First-principles data

Cu<sub>3</sub>SbSe<sub>4</sub> (No. 42) by r²SCAN → conventional cell volume 724.8 Å³, number of atoms in the cell 32
AuSb<sub>2</sub>As<sub>2</sub> (No. 12) by r2SCAN+rVV10 → unit cell volume 235.6 Å³, number of formula units Z 2
BaGeO3 (P212121) by rigid-ion Morse (force field) → cell volume V (20 atoms) 352.4 Å³
InAlB<sub>2</sub>P<sub>4</sub> (No. 6) by GAM → conventional cell volume 135.9 Å³, number of formula units Z 1
U<sub>2</sub>Ir<sub>2</sub>In (No. 127) by CHGNet 0.3.0 (machine-learned potential) → volume of the unit cell (10 atoms) 209.8 Å³
Al<sub>3</sub>GaP<sub>4</sub>S<sub>12</sub>Se<sub>4</sub> (No. 1) by PET-MAD-S 1.6 (machine-learned potential) → conventional cell volume (24 atoms) 574.6 Å³
PdNbO<sub>4</sub> (No. 14) by r²SCAN → conventional cell volume (Z = 12) 836.6 Å³
Ni<sub>3</sub>Cu<sub>3</sub>Sn<sub>2</sub> (No. 25) by GGA-PBE → unit cell volume (8 atoms) 111.5 Å³, volume per atom 13.94 Å³
Hf2TiWC4 (C2/m) by DFT-LDA → cell volume (16 atoms) 173.5 Å³
LaTcB<sub>2</sub> (No. 38) by r2SCAN+rVV10 → cell volume V 132.4 Å³, number of atoms in the cell 8
AlIn3GaP5 (Pm) by MACE-MPA-0+D3(BJ) (machine-learned potential) → cell volume (20 atoms) 471.3 Å³, volume per atom 23.56 Å³
G-phase Ti<sub>6</sub>Ni<sub>16</sub>Ge<sub>7</sub> by GGA-PBEsol → cell volume V (Z = 4) 1426 Å³, volume per atom 12.29 Å³